Simulation summary

crystal	space group	method	remark	result
NiZnAs	F-43m	r2SCAN meta-GGA	metallic, and in good metals electrons carry most of the heat	electronic thermal conductivity LσT at 300 K (Wiedemann–Franz) 38 W m-1 K-1; K/μ 3.65; compressional wave velocity 4.58 km s⁻¹; transverse sound velocity 2.05 km s⁻¹; average sound velocity 2.32 km s⁻¹; T_D 281 K; κ_L,min 0.80 W m-1 K-1
Ba2NiGe	R3m	r2SCAN+rVV10	metallic, and in good metals electrons carry most of the heat	κ_e at 300 K (Wiedemann–Franz, r2SCAN) 13 W m-1 K-1; K/μ 3.11; compressional wave velocity 2.31 km s⁻¹; transverse sound velocity 1.10 km s⁻¹; average sound velocity 1.23 km s⁻¹; T_D 112 K; κ_L,min 0.23 W m-1 K-1
Ca2MgPd2	Immm	r2SCAN meta-GGA	metallic, and in good metals electrons carry most of the heat	electronic thermal conductivity LσT at 300 K (Wiedemann–Franz) 100 W m-1 K-1; K/μ 2.27; compressional wave velocity 4.47 km s⁻¹; transverse sound velocity 2.36 km s⁻¹; average sound velocity 2.63 km s⁻¹; T_D 277 K; κ_L,min 0.64 W m-1 K-1
Ti4P3	I-43d	r2SCAN meta-GGA	metallic, and in good metals electrons carry most of the heat	electronic thermal conductivity LσT at 300 K (Wiedemann–Franz) 11 W m-1 K-1; K/μ 1.92; compressional wave velocity 7.60 km s⁻¹; transverse sound velocity 4.22 km s⁻¹; average sound velocity 4.70 km s⁻¹; T_D 573 K; κ_L,min 1.5 W m-1 K-1
BaZn5	Cmcm	r2SCAN meta-GGA	metallic, and in good metals electrons carry most of the heat	electronic thermal conductivity LσT at 300 K (Wiedemann–Franz) 22 W m-1 K-1; K/μ 1.72; compressional wave velocity 3.95 km s⁻¹; transverse sound velocity 2.26 km s⁻¹; average sound velocity 2.51 km s⁻¹; T_D 277 K; κ_L,min 0.65 W m-1 K-1
Y2CoAl4Ge2	I4/mmm	r2SCAN meta-GGA	metallic, and in good metals electrons carry most of the heat	electronic thermal conductivity LσT at 300 K (Wiedemann–Franz) 35 W m-1 K-1; K/μ 1.35; compressional wave velocity 6.30 km s⁻¹; transverse sound velocity 3.85 km s⁻¹; average sound velocity 4.25 km s⁻¹; T_D 480 K; κ_L,min 1.1 W m-1 K-1
Ho2Mo2C3	C2/m	r2SCAN meta-GGA	metallic, and in good metals electrons carry most of the heat	electronic thermal conductivity LσT at 300 K (Wiedemann–Franz) 11 W m-1 K-1; K/μ 1.98; compressional wave velocity 5.62 km s⁻¹; transverse sound velocity 3.09 km s⁻¹; average sound velocity 3.44 km s⁻¹; T_D 419 K; κ_L,min 1.1 W m-1 K-1
Y3Rh2PdSn3	P-62m	r2SCAN meta-GGA	metallic, and in good metals electrons carry most of the heat	electronic thermal conductivity LσT at 300 K (Wiedemann–Franz) 23 W m-1 K-1; K/μ 2.47; compressional wave velocity 4.56 km s⁻¹; transverse sound velocity 2.34 km s⁻¹; average sound velocity 2.62 km s⁻¹; T_D 282 K; κ_L,min 0.67 W m-1 K-1
Sc4ZnAl3	R-3m	r2SCAN meta-GGA	metallic, and in good metals electrons carry most of the heat	electronic thermal conductivity LσT at 300 K (Wiedemann–Franz) 40 W m-1 K-1; K/μ 1.71; compressional wave velocity 6.42 km s⁻¹; transverse sound velocity 3.68 km s⁻¹; average sound velocity 4.09 km s⁻¹; T_D 456 K; κ_L,min 1.1 W m-1 K-1
HfIr5Al4	P4/mmm	r2SCAN meta-GGA	metallic, and in good metals electrons carry most of the heat	Wiedemann–Franz estimate of the electron thermal conductivity in PBEsol at 300 K 130 W m-1 K-1; K/μ 1.90; compressional wave velocity 5.36 km s⁻¹; transverse sound velocity 2.98 km s⁻¹; average sound velocity 3.32 km s⁻¹; T_D 409 K; κ_L,min 1.1 W m-1 K-1
Mg3ZrIr4	P4/mmm	r2SCAN meta-GGA	metallic, and in good metals electrons carry most of the heat	electronic thermal conductivity LσT at 300 K (Wiedemann–Franz) 160 W m-1 K-1; K/μ 1.98; compressional wave velocity 4.81 km s⁻¹; transverse sound velocity 2.64 km s⁻¹; average sound velocity 2.95 km s⁻¹; T_D 352 K; κ_L,min 0.91 W m-1 K-1